First-principles data

## Ti2NiRh2 (space group Cmc21)
r2SCAN results
ε_2 at 3 eV excluding the intraband (Drude) term: 25
ε_2 at 5 eV excluding the intraband (Drude) term: 10

## YScMg2Au4 (space group R-3m)
r2SCAN results
ε_2 at 3 eV excluding the intraband (Drude) term: 7.7
ε_2 at 5 eV excluding the intraband (Drude) term: 6.4